Task: estimate the DD-RSH-CAM result for monoclinic ordered Sc₀.₂₅Al₀.₇₅N (Cm).
Answer: computed excess of the least direct gap over the band gap by DD-RSH-CAM 0.04 eV